Q: What does DFT (r2SCAN) give for LaNi$_{7}$Pt$_{56}$ (Fm$\bar{3}$m, cubic)?
A: The conventional cell volume (Z = 4) is 3876 Å³.

Q: What does SevenNet-l3i5 (machine-learned potential) give for YCuSn$_{2}$S$_{4}$ (P2/m, monoclinic)?
A: The conventional cell volume is 180.0 Å³ and the number of atoms in the cell is 8.

Task: estimate the DFT (r2SCAN) result for Sr$_{2}$CdTeO$_{6}$ (C2/m, monoclinic).
Answer: conventional cell volume 275.4 Å³ and number of formula units Z 2

Q: What does DFT (r2SCAN) give for In$_{2}$Hf$_{3}$O$_{9}$ (C2, monoclinic)?
A: The conventional cell volume (28 atoms) is 333.5 Å³ and the volume per atom is 11.91 Å³.